r2SCAN gives Pd2Au3Sn2 (space group C2/m) a field gradient Vzz (Pd) of 2.29 ×10²¹ V/m², a quadrupole coupling size (Pd) of 36.5 MHz, a highest NQR line (Pd) of 10.9 MHz, a field gradient Vzz (Sn) of 7.96 ×10²¹ V/m² and a field gradient's asymmetry (Sn) of 0.76.

r²SCAN shifted to the HSE06 gap + SOC gives the strontium lead chloride Sr₂PbCl₆ (space group P4₂/mnm) an onset of direct absorption at 1 per μm of 4.63 eV, a calculated onset above band gap of 0.00 eV, an onset of direct absorption at 10 per μm of 4.63 eV, a direct absorption at 589 nm of 0.00 per μm and an efficiency of an ideal solar cell 0.5 μm thick by direct absorption of 0.0 %.

r²SCAN with HSE06 band edges gives the point defect Mn_Mg in barium magnesium oxide BaMgO₂ (space group P4/nmm) (optimal growth conditions for forming the defect) a formation energy with Fermi level at valence band top (charge +3) of -4.68 eV, a formation energy with Fermi level at valence band top (charge +2) of -4.41 eV and a formation energy with Fermi level at valence band top (charge +1) of -2.82 eV.

DD-RSH-CAM gives the point defect Nb_In in wolframite InNbO₄ an emission width at 300 K (hole capture at charge +1) of 0.74 eV.

r²SCAN with HSE06 band edges predicts that the point defect V_Al in Al₂Ca₄O₁₁Si₂ (space group C2) (remark: further charges may be stable) has a zero phonon line (electron capture at charge -2) of 4.27 eV, a relaxation energy (electron capture at charge -2) of 1.45 eV, a mean phonon energy (electron capture at charge -2) of 61 meV, a lower bound on the Huang Rhys factor (electron capture at charge -2) of 23.9, a classical barrier to nonradiative capture (electron capture at charge -2) of 1.37 eV and an emission peak if radiative (electron capture at charge -2) of 2.82 eV.

r2SCAN predicts that the dilute point defect O_C in B₃CNb₃ (space group Cmcm) has a heat of solution at saturation of 1.04 eV and a change of volume of -0.8 Å³ per solute atom.

r²SCAN+SOC predicts that intermetallic Ag₂Cu₃Al₈ (110) (space group Cmmm) (13.7 Å thick film) has a surface energy of 1.1 J/m².

r²SCAN+rVV10 predicts that the platinum sulfide Pt₂S₃ (space group R3̄m) has a calculated band gap of 0.0 eV.